First-principles data

EuBi2O4Br in P4/mmm, at 300 K; r2SCAN; cubic anharmonic force as a percentage of the harmonic force at classical thermal displacements 15; four-phonon scattering as a percentage of all scattering of heat-carrying phonons 12; Wigner coherence term as a percentage of total κ_L 3
Mo3Se2Te4 in #156; HSE06; calculated minimum vertical band gap 0.667 eV
Ta2Te in #129; vdW-DF-cx; magnetic moment per atom 0.00 μB/atom
La8Ge3SbTe4 in #166; r²SCAN+rVV10; normalized first moment of the occupied Te 5s projected density of states about E_F -11.63 eV; n(Te 5p) per atom summed over filled states 4.5; normalized first moment of the occupied Te 5p projected density of states about E_F -3.38 eV
Cs3TbF6 in #225, n-type conduction; HSE06; absolute Seebeck coefficient S(T = 300 K) at doping level N = 1e+18 cm⁻³ -399 uV/K; absolute Seebeck coefficient S(T = 300 K) at doping level N = 1e+19 cm⁻³ -208 uV/K; absolute Seebeck coefficient S(T = 300 K) at doping level N = 1e+20 cm⁻³ -66 uV/K
AgIn2NiBiSb in #5; PBEsol; bulk elastic modulus 79 GPa
NpS2Cl2 in #12; r²SCAN+rVV10; C11 33.2 GPa; C12 23.5 GPa; C13 6.8 GPa; C22 54.0 GPa; C23 11.1 GPa; C33 24.5 GPa
CsIn5Te8 in #3, temperature: 600, bands: hse06, carriers: holes, doping: 19; phonons at Γ and the response to a field (r²SCAN+rVV10); ε_static as supplied to AMSET 10.5; effective POP energy 12 meV
B4N2PAs in Cm, on the lattice of B4N2PSb; vdW-DF-cx; calculated band gap 0.00 eV
SrMnSi4O10 in #130; r²SCAN+U; highest spin moment in any atom-centred sphere 4.12 μ_B; energy by which the best altermagnetic configuration is favored over the best non-altermagnetic one -0.1 meV per magnetic atom
Ta0.25Nb0.75Al3 in #139, substitutionally disordered alloy; r2SCAN; avg. NN spacing (Nb–Al) 2.82 angstrom; avg. NN spacing (Ta–Al) 2.82 angstrom
Sc2IrGa in #123; r2SCAN; shortest Sc–Ir distance 2.80 angstrom; shortest Sc–Ga distance 2.88 angstrom